Calculated properties

* Cs₃NaPb₄ intermetallic (Cmcm): DFT (r2SCAN) elastic stiffness constant C44 5.9 GPa, elastic stiffness constant C55 6.1 GPa, elastic stiffness constant C66 5.1 GPa
* Ba2MgSn3 (Cm): DFT (r2SCAN) elastic stiffness constant C46 -3.3 GPa
* strontium dodecahydro-closo-dodecaborate (P31c): DFT (r2SCAN) elastic stiffness constant C11 36.9 GPa, elastic stiffness constant C12 16.6 GPa, elastic stiffness constant C13 11.2 GPa, elastic stiffness constant C33 43.8 GPa, elastic stiffness constant C44 12.6 GPa, elastic stiffness constant C15 -1.4 GPa
* Al₂Te₂Se (Imm2): r2SCAN+rVV10 and r2SCAN elastic stiffness constant C44 22.2 GPa, elastic stiffness constant C55 22.7 GPa, elastic stiffness constant C66 9.0 GPa
* SnV(PO₄)₂ (P2₁/m): r2SCAN+U elastic stiffness constant C44 48.8 GPa, elastic stiffness constant C55 44.1 GPa, elastic stiffness constant C66 48.4 GPa, elastic stiffness constant C15 2.5 GPa, elastic stiffness constant C25 6.4 GPa, elastic stiffness constant C35 -14.0 GPa
* La₂AgGa intermetallic (P4/mmm): DFT (r2SCAN) elastic stiffness constant C11 83.0 GPa, elastic stiffness constant C12 32.3 GPa, elastic stiffness constant C13 46.3 GPa, elastic stiffness constant C33 67.7 GPa, elastic stiffness constant C44 27.5 GPa, elastic stiffness constant C66 11.6 GPa
* Mg₂Cd₂Te₃Se (C2): r2SCAN+rVV10 elastic stiffness constant C46 -0.1 GPa
* Zn₄MnTe₄Se (I4̄): r2SCAN+rVV10 and PBEsol+U elastic stiffness constant C11 76.8 GPa, elastic stiffness constant C12 37.6 GPa, elastic stiffness constant C13 43.4 GPa, elastic stiffness constant C33 72.1 GPa, elastic stiffness constant C44 29.8 GPa, elastic stiffness constant C66 24.3 GPa
* VRh₂Ir intermetallic (Ama2): DFT (r2SCAN) elastic stiffness constant C11 584 GPa, elastic stiffness constant C12 175 GPa, elastic stiffness constant C13 175 GPa, elastic stiffness constant C22 535 GPa, elastic stiffness constant C23 184 GPa, elastic stiffness constant C33 538 GPa
* Y₃RhPd intermetallic (P1̄): DFT (r2SCAN) elastic stiffness constant C45 6.2 GPa, elastic stiffness constant C46 0.8 GPa, elastic stiffness constant C56 3.0 GPa
* Sc₂MgAu₄Zn intermetallic (R3̄m): DFT (r2SCAN) elastic stiffness constant C11 160 GPa, elastic stiffness constant C12 97.3 GPa, elastic stiffness constant C13 83.3 GPa, elastic stiffness constant C33 173 GPa, elastic stiffness constant C44 17.5 GPa, elastic stiffness constant C14 -6.4 GPa
* Ni₂InGeO₆ (P1): r2SCAN+U elastic stiffness constant C11 332 GPa, elastic stiffness constant C12 159 GPa, elastic stiffness constant C13 134 GPa, elastic stiffness constant C22 331 GPa, elastic stiffness constant C23 131 GPa, elastic stiffness constant C33 297 GPa
* LaSbS₃ (P2₁/c): r2SCAN+rVV10 elastic stiffness constant C44 13.9 GPa, elastic stiffness constant C55 18.0 GPa, elastic stiffness constant C66 27.3 GPa, elastic stiffness constant C15 -5.6 GPa, elastic stiffness constant C25 1.2 GPa, elastic stiffness constant C35 -6.5 GPa
* CaAuGe (Pnma): DFT (r2SCAN) elastic stiffness constant C11 101 GPa, elastic stiffness constant C12 35.0 GPa, elastic stiffness constant C13 44.1 GPa, elastic stiffness constant C22 163 GPa, elastic stiffness constant C23 64.9 GPa, elastic stiffness constant C33 144 GPa
* LiBaB₃S₆ (Cc): DFT (r2SCAN) elastic stiffness constant C46 2.9 GPa
* Er(IO₃)₃·2H₂O (P1̄): r2SCAN+rVV10 elastic stiffness constant C24 -7.7 GPa, elastic stiffness constant C25 3.7 GPa, elastic stiffness constant C26 -2.5 GPa, elastic stiffness constant C34 -7.8 GPa, elastic stiffness constant C35 -0.6 GPa, elastic stiffness constant C36 1.8 GPa
* Mg₃RhAg₂In₃ intermetallic (P6̄2m): DFT (r2SCAN) elastic stiffness constant C11 132 GPa, elastic stiffness constant C12 66.2 GPa, elastic stiffness constant C13 54.3 GPa, elastic stiffness constant C33 87.8 GPa, elastic stiffness constant C44 33.6 GPa
* Sr10As4O3 (I4/mmm): r2SCAN+rVV10 elastic stiffness constant C11 89.5 GPa, elastic stiffness constant C12 24.3 GPa, elastic stiffness constant C13 30.4 GPa, elastic stiffness constant C33 88.0 GPa, elastic stiffness constant C44 26.0 GPa, elastic stiffness constant C66 25.3 GPa
* copper silver selenide (Cm): r2SCAN+rVV10 elastic stiffness constant C11 72.7 GPa, elastic stiffness constant C12 38.9 GPa, elastic stiffness constant C13 32.3 GPa, elastic stiffness constant C22 120 GPa, elastic stiffness constant C23 20.2 GPa, elastic stiffness constant C33 48.1 GPa
* La₅Mo₂O₁₂ (lanthanum molybdenum oxide) (P1): r2SCAN+U elastic stiffness constant C44 55.9 GPa, elastic stiffness constant C55 46.0 GPa, elastic stiffness constant C66 52.0 GPa, elastic stiffness constant C14 -6.4 GPa, elastic stiffness constant C15 1.7 GPa, elastic stiffness constant C16 -0.9 GPa
* scandium tungstate (P2/c): DFT (r2SCAN) elastic stiffness constant C46 9.3 GPa
* In₂SnS (indium tin sulfide) (I4̄2d): r2SCAN+rVV10 elastic stiffness constant C11 57.1 GPa, elastic stiffness constant C12 41.0 GPa, elastic stiffness constant C13 38.2 GPa, elastic stiffness constant C33 64.6 GPa, elastic stiffness constant C44 24.9 GPa, elastic stiffness constant C66 26.7 GPa
* Hf₃ZrSb₂As₂ (P3m1): DFT (r2SCAN) elastic stiffness constant C11 170 GPa, elastic stiffness constant C12 81.9 GPa, elastic stiffness constant C13 94.6 GPa, elastic stiffness constant C33 192 GPa, elastic stiffness constant C44 111 GPa, elastic stiffness constant C14 0.7 GPa
* Sr₅MnS₆ (strontium manganese sulfide) (C2/m): r2SCAN+rVV10 elastic stiffness constant C11 103 GPa, elastic stiffness constant C12 32.2 GPa, elastic stiffness constant C13 38.8 GPa, elastic stiffness constant C22 99.7 GPa, elastic stiffness constant C23 38.1 GPa, elastic stiffness constant C33 95.5 GPa
* SrAg₂BSe₄ (I222): DFT (r2SCAN) elastic stiffness constant C11 85.4 GPa, elastic stiffness constant C12 48.1 GPa, elastic stiffness constant C13 36.9 GPa, elastic stiffness constant C22 128 GPa, elastic stiffness constant C23 38.3 GPa, elastic stiffness constant C33 66.0 GPa
* ScCu2AgGa2 (P-3m1): DFT (r2SCAN) elastic stiffness constant C11 199 GPa, elastic stiffness constant C12 83.4 GPa, elastic stiffness constant C13 73.9 GPa, elastic stiffness constant C33 124 GPa, elastic stiffness constant C44 41.6 GPa, elastic stiffness constant C14 8.9 GPa
* Ta₂Se₂S (P2₁/m): DFT (r2SCAN) elastic stiffness constant C46 14.4 GPa
* Rb₂Co₃S₄ (rubidium cobalt sulfide) (Ibam): DFT (r2SCAN) elastic stiffness constant C44 17.9 GPa, elastic stiffness constant C55 17.2 GPa, elastic stiffness constant C66 24.9 GPa
* RbSrNbS₄ (rubidium strontium niobium sulfide) (P2₁/m): r2SCAN+rVV10 (remark: elastically unstable) elastic stiffness constant C11 45.3 GPa, elastic stiffness constant C12 10.4 GPa, elastic stiffness constant C13 15.2 GPa, elastic stiffness constant C22 40.4 GPa, elastic stiffness constant C23 8.3 GPa, elastic stiffness constant C33 36.1 GPa
* Sc3Cu4Si4 (Immm): DFT (r2SCAN) elastic stiffness constant C11 249 GPa, elastic stiffness constant C12 78.8 GPa, elastic stiffness constant C13 60.9 GPa, elastic stiffness constant C22 229 GPa, elastic stiffness constant C23 72.3 GPa, elastic stiffness constant C33 255 GPa
* YInSe₃ (yttrium indium selenide) (R3m): r2SCAN+rVV10 and r2SCAN elastic stiffness constant C11 75.9 GPa, elastic stiffness constant C12 31.1 GPa, elastic stiffness constant C13 19.4 GPa, elastic stiffness constant C33 49.5 GPa, elastic stiffness constant C44 10.8 GPa, elastic stiffness constant C14 0.3 GPa
* CaIr₂GaP (calcium iridium gallium phosphide) (P4/nmm): DFT (r2SCAN) elastic stiffness constant C11 209 GPa, elastic stiffness constant C12 147 GPa, elastic stiffness constant C13 129 GPa, elastic stiffness constant C33 257 GPa, elastic stiffness constant C44 62.5 GPa, elastic stiffness constant C66 91.2 GPa